{"compound": "TaZrN3", "space_group": "Pnma", "method": "r²SCAN shifted to the HSE06 gap", "long-wavelength refractive index": 3.66, "optical dielectric constant": 13.4, "index of refraction at 589 nm": 3.75, "optical birefringence (λ → ∞)": 0.202, "birefringence at 589 nm": 0.984, "direct absorption edge (α = 1 μm⁻¹) [eV]": 0.62}
{"compound": "CsNi2F6", "space_group": "Fd-3m", "system": "(100) surface, ending in CsF4 over F and, on the other side, ending in F over 2 Ni", "method": "r²SCAN", "average surface energy [J m-2]": 0.71, "mean tensile surface stress averaged over in-plane directions [N/m]": 0.1}